Simulation summary

| Formula | Symmetry | Case | Theory | Remark | Specific surface energy [J/m2] |
|---|---|---|---|---|---|
| NbFeGe | Amm2 | (120) surface, ending in half a plane of Fe over Nb | DFT-r2SCAN | - | 2.1 |
| YSbSe | P4/nmm | (111) surface | r2SCAN+D4 | - | 0.6 |
| orthorhombic FeGaO3 | Pna21 | (100) surface, ending in O (out of 3 O) over 2 O (out of 3 O) and Fe2Ga2O3 | r2SCAN+U | - | 1.8 |
| In4AsP3 | Amm2, #38 | (0 1 0) face | r2SCAN+rVV10 | - | 0.8 |
| Hf4Al5 | I4/mmm, #139 | (1 1 0) face | DFT-r2SCAN | - | 1.9 |
| Mg2HgSe3 | Cc, #9 | (3 3 -1) face | r2SCAN+rVV10 | - | 0.5 |
| Ca2MnAl3 | P6_3/mmc, #194 | (10-11) face | DFT-r2SCAN | - | 1.1 |
| BaMgAu | P-62m, #189 | (10-10) face, 7.0 Å film | DFT-HSE06 | doubtful: it includes the strain energy of another functional's geometry | 0.6 |
| MgTi3C2N2 | R-3m, #166 | (01-18) face | DFT-r2SCAN | - | 1.5 |
| ThFe4Sb12 | Im-3, #204 | (1 1 0) face, no spin | DFT-r2SCAN | - | 0.9 |
| YAlS3 | Pnma, #62 | (0 1 0) face, top layer a half-occupied layer of Al, then S | DFT-r2SCAN | - | 0.8 |
| ZrTa2Al4 | I4/mmm | (101) surface, 12.6 Å film | DFT (LDA) | doubtful: it includes the strain energy of another functional's geometry | 2.2 |
| BaCa3Se4 | R-3m, #166 | (01-15) face | r2SCAN+rVV10 | - | 0.7 |
| Sr15CaCo8Nb8O48 | Cm, #8 | (1 2 0) face, no spin | r2SCAN+U | - | 1.8 |
| YHf2WRe5 | C222_1, #20 | (1 0 0) face | DFT-r2SCAN | - | 2.7 |
| Bi3Ta12O32(AsO4) | Cm, #8 | (0 1 0) face | DFT-r2SCAN | - | 1.0 |
| Ba2PdCuP2 | P-6m2, #187 | (11-20) face, 8.3 Å film | DFT-r2SCAN | - | 0.8 |
| B2C3N6 | R-3c, #167 | (10-14) face | DFT-r2SCAN | - | 0.1 |
| CoRu3Ga4 | Im-3m | (321) surface | DFT-r2SCAN | - | 1.9 |
| Ba3Ga2N4 | Pnna, #52 | (0 0 1) face, top layer 3 Ba, then 2 N | DFT-r2SCAN | - | 0.7 |
| Bi2Si2O7 | Fd-3m, #227 | (2 1 0) face | DFT-r2SCAN | perhaps lowered by a distortion | 0.0 |
| ZrSnO3 | I4/m, #87 | (1 3 0) face | DFT-r2SCAN | perhaps lowered by a distortion | 0.3 |
| La2PtAs2 | P6_3/mmc, #194 | (10-10) face, 11.3 Å film | DFT-PBEsol | - | 1.3 |
| LiSr4CuNi2N4 | Fmmm, #69 | (1 0 0) face, no spin | DFT-r2SCAN | - | 1.0 |